First-principles data

formula, symmetry, theory, result
C10H10Au2Cl2N2O2, P-1, HSE06+D3, cell volume V 729.8 Å³; number of atoms in the cell 56; volume per atom 13.03 Å³
PtSi2, Pnnm, r²SCAN, cell volume V (6 atoms) 95.82 Å³; volume per atom 15.97 Å³
CaLaPt4, Immm, PET-OMat-S (machine-learned potential), cell volume V (12 atoms) 269.7 Å³
TlRh15(BO3)16, R-3, B3LYP, cell volume V (hexagonal axes) 2246 Å³; number of atoms in the cell 240